* In3GaAl4N2P6 (space group Cm): DFT-PBEsol mixing energy relative to In2Al2NP3 and Ga2Al2NP3 in the P3m1 structure 34.48 meV atom⁻¹